Computed values

Q: What does HSE06 + SOC give for mobile holes (h⁺) in La3ReO8 (space group Cmcm)?
A: The highest power factor over relaxation time (300 K) is 15 ×10¹⁰ W/(m K² s), the highest power factor over relaxation time (600 K) is 23 ×10¹⁰ W/(m K² s) and the highest power factor over relaxation time (900 K) is 22 ×10¹⁰ W/(m K² s).

Q: What does DFT (r2SCAN) give for Hf2FePd (space group P4/mmm)?
A: The mean Bader basin volume (Hf) is 14.4 Å³, the mean Bader basin volume (Fe) is 17.5 Å³ and the mean Bader basin volume (Pd) is 21.6 Å³.

Task: estimate the DFT (r2SCAN) result for BeSnN2 (space group I-42d) (at 600 K).
Answer: frequency below which heat is carried (50%) 89 cm-1 and frequency below which heat is carried (90%) 199 cm-1

Task: estimate the DFT (r2SCAN) result for Cs2H2SSe (space group P-1).
Answer: onset of strong absorption (10 per μm) 4.184 eV, reflectance at 589 nm 8.106 %, refractive index at 589 nm 1.796, extinction coefficient at 589 nm 0.000, refractive index at 193 nm 1.831 and extinction coefficient at 193 nm 0.537